Q: What does r²SCAN+rVV10 give for a-Si–Ca–O–N (28.5 at.% Si, 14.7 at.% Ca, 27.3 at.% O and 29.6 at.% N) (remark: a learned potential made the glass)?
A: The ρ is 2.872 g/cm³, the elastic modulus is 115.902 GPa, the average coordination number of the cations is 4.692, the mean bond distance is 2.028 Å and the ΔEf is -2.134 eV atom⁻¹.

Task: estimate the HSE result for Al4Pt4VTa3 (P-43m).
Answer: mass density 11.52 g/cm³, mean nearest-neighbour distance 2.577 Å, a 5.979 Å, average nearest-neighbor distance around Ta (CN = 4) 2.601 Å and average nearest-neighbor distance around V (CN = 4) 2.554 Å

Task: estimate the r²SCAN result for NaBaCoH6 (F-43m).
Answer: mass density 3.45 g/cm³, decomposition energy (negative if stable) -25 meV atom⁻¹ and cohesion energy 2.88 eV atom⁻¹

Q: What does r²SCAN give for Ti7Rh (Immm)?
A: The mass density is 5.50 g/cm³.